## YZnSi (I4₁md, No. 109)
r2SCAN meta-GGA results
color coordinate L*: 70
a* coordinate in CIELAB color space: 0.00
CIELAB b*: 0.00
C* value in CIELAB color space: 0.00

## TiPd2 (I4/mmm)
r2SCAN meta-GGA results
color coordinate L*: 77
a* coordinate in CIELAB color space: 0.00
CIELAB b*: -2
C* value in CIELAB color space: 2

## Lu₂Ru₃Si₅ (P4/mnc, No. 128)
r2SCAN meta-GGA results
color coordinate L*: 74
a* coordinate in CIELAB color space: 1
CIELAB b*: 0.00
C* value in CIELAB color space: 1

## EuZn2P2 (P-3m1)
r2SCAN meta-GGA results
color coordinate L*: 67
a* coordinate in CIELAB color space: -3
CIELAB b*: -4
C* value in CIELAB color space: 5

## Pd2SnGe (Pmc21)
r2SCAN meta-GGA results
color coordinate L*: 82
a* coordinate in CIELAB color space: -1
CIELAB b*: 1
C* value in CIELAB color space: 2

## CuAl₃ (Pnma, No. 62)
r2SCAN meta-GGA results
color coordinate L*: 91
a* coordinate in CIELAB color space: 1
CIELAB b*: -1
C* value in CIELAB color space: 2

## C14 TmOs₂
r2SCAN meta-GGA results
color coordinate L*: 83
a* coordinate in CIELAB color space: 0.00
CIELAB b*: 5
C* value in CIELAB color space: 5

## MoFe₂ Laves phase
r2SCAN meta-GGA results
color coordinate L*: 83
a* coordinate in CIELAB color space: 0.00
CIELAB b*: 0.00
C* value in CIELAB color space: 0.00

## Au₈Zn₃Ga₂ (Cmmm, No. 65)
r2SCAN meta-GGA results
color coordinate L*: 92
a* coordinate in CIELAB color space: 2
CIELAB b*: 8
C* value in CIELAB color space: 9

## La3Ni2Si4 (C2/m)
r2SCAN meta-GGA results
color coordinate L*: 71
a* coordinate in CIELAB color space: 0.00
CIELAB b*: -2
C* value in CIELAB color space: 2

## LiPaNi4 (F-43m)
r2SCAN meta-GGA results
color coordinate L*: 79
a* coordinate in CIELAB color space: 1
CIELAB b*: -2
C* value in CIELAB color space: 2

## PtVSe5 (Cmcm)
r²SCAN+rVV10 results
color coordinate L*: 73
a* coordinate in CIELAB color space: -1
CIELAB b*: -3
C* value in CIELAB color space: 3